DFT (r2SCAN) gives triclinic K2Sr3Si8 in P1 (NSP calculation) a density of 2.43 g/cm^3 and a cohesive energy of 3.66 eV per atom.

r²SCAN+rVV10 predicts that B23.5Al12.2Mg5.7Si2.2O42.4N14.1 glass (remark: a learned potential made the glass) has a density of 2.524 g/cm^3, a Young's modulus of elasticity of 86.979 GPa, an average cation CN of 3.687, a mean nearest-neighbour bond distance of 1.674 Å and a ΔE_form of -2.316 eV per atom.

HSE06+D3 gives trigonal Tl2S (thallium(I) sulfide) in P-3m1 a density of 8.42 g/cm^3 and an E_compound − E_competing phases of 20 meV/atom. Experiment gives Tl2S (carlinite, R-3) a density of 8.39 g/cm³ (single crystal).

DFT (r2SCAN) gives cubic Dy4OsIn in F-43m a density of 10.13 g/cm^3 and a density of states at the Fermi energy of 0.75 per eV per atom.

DFT (r2SCAN) gives trigonal Ti3Ta2N4 in P-3m1 a density of 9.62 g/cm^3, an E_compound − E_competing phases of 30 meV/atom, a cohesive energy of 7.07 eV per atom and a density of states at the Fermi energy of 0.38 per eV per atom.

DFT (r2SCAN) predicts that monoclinic Nb20Ga4As8O in Cm (NSP calculation) has a density of 8.44 g/cm^3, a cohesive energy of 5.65 eV per atom and a density of states at the Fermi energy of 0.447 per eV per atom.

HSE06+D3 gives monoclinic Nb2O5 (niobium(V) oxide) in P21/m a density of 4.893 g/cm^3, an average nearest-neighbor distance of 1.824 Å, an a-axis lattice constant of 6.648 Å, a cell length b of 3.784 Å, a c-axis length of 7.173 Å and a β (conventional cell) of 89.75 deg. In experiments on Nb2O5 (phase not stated), the density is 4.55 g/cm³.

DFT (r2SCAN) gives orthorhombic LiAu4 in Immm a density of 15.69 g/cm^3, an average nearest-neighbor distance of 2.775 Å, an a-axis lattice constant of 2.795 Å, a cell length b of 4.162 Å, a c-axis length of 14.47 Å and an average distance from the Li site to its 12 nearest neighbors of 2.846 Å.

DFT (r2SCAN) gives amorphous Fe71B21Ta8 (remark: a learned potential made the glass) a density of 8.534 g/cm^3 and a ΔE_form of 0.009 eV per atom.

r²SCAN+rVV10 gives Al20.9Si9.9B7.2O62 glass (remark: a learned potential made the glass) a density of 2.64 g/cm^3.

DFT (r2SCAN) predicts that monoclinic AgHg2GaSe3S in Cm has a density of 6.707 g/cm^3, an average nearest-neighbor distance of 2.447 Å, an a-axis lattice constant of 8.527 Å, a cell length b of 8.523 Å, a c-axis length of 7.137 Å and a β (conventional cell) of 126.0 deg.

DFT (r2SCAN) predicts that hexagonal Ba3Te2O9 in P63/mmc has a density of 6.27 g/cm^3, an E_compound − E_competing phases of -13 meV/atom and a cohesive energy of 4.74 eV per atom.

DFT (r2SCAN) predicts that hexagonal PuPt5 in P6/mmm has a density of 18.46 g/cm^3, an E_compound − E_competing phases of -41 meV/atom, a cohesive energy of 5.95 eV per atom and a density of states at the Fermi energy of 0.87 per eV per atom.

DFT (r2SCAN) gives SrInRuO5 in Pbam a density of 5.80 g/cm^3, an E_compound − E_competing phases of 60 meV/atom and a cohesive energy of 4.96 eV per atom.

DFT (PBEsol) gives orthorhombic BaIn in Cmcm a density of 5.538 g/cm^3, an average nearest-neighbor distance of 3.332 Å, an a-axis lattice constant of 4.286 Å, a cell length b of 13.72 Å, a c-axis length of 5.142 Å and a minimum distance from In to any other atom of 3.122 Å.

DFT (r2SCAN) gives Sr2GaTaO6 in I4/m a density of 7.07 g/cm^3, an E_compound − E_competing phases of -35 meV/atom and a cohesive energy of 6.19 eV per atom.